PtPd3 [#187] by SevenNet-0 (machine-learned potential) -> volume of the conventional unit cell 62.10 Å³, number of atoms in the cell 4, volume per atom 15.53 Å³
ruthenium tetrabromide (RuBr4) [#65] by r2SCAN+rVV10 -> conventional cell volume (Z = 2) 273.5 Å³
BaSrBiNbO6 [I-4] by SevenNet-0+D3(BJ) (machine-learned potential) -> unit cell volume (Z = 2) 308.7 Å³
Ga2Ge3N4 [#1] by r²SCAN -> unit-cell volume (Z = 8) 992.2 Å³
Ba2Zn2Sb3As [I4mm] by r2SCAN+rVV10 -> volume of the conventional unit cell 453.4 Å³, number of formula units Z 2
Ba2AcMoO6 [#14] by r2SCAN+U -> unit-cell volume (Z = 2) 331.6 Å³
Ca2CrAs3 [#2] by GAM (remark: doubtful: it relaxed to a cell whose proportions differ from the given one's by over 8%) -> unit cell volume 291.0 Å³, number of atoms in the cell 12
Fe5Rh [#65] by r²SCAN -> unit cell volume (Z = 2) 147.6 Å³, volume per atom 12.30 Å³